Formula, Space group, Functional, Result
Pt3Au5, No. 65, DFT-r2SCAN, "electrons per atom (filled shells, Pt 5d) 9.2; band centre from the Fermi level (filled shells, Pt 5d) -2.47 eV; electrons per atom (filled shells, Au 5d) 9.7; band centre from the Fermi level (filled shells, Au 5d) -4.21 eV"
YMg4Pt2, No. 136, DFT-r2SCAN, "electrons per atom (filled shells, Y 4d) 2.1; band centre from the Fermi level (filled shells, Y 4d) -2.38 eV; electrons per atom (filled shells, Pt 5d) 9.4; band centre from the Fermi level (filled shells, Pt 5d) -3.39 eV"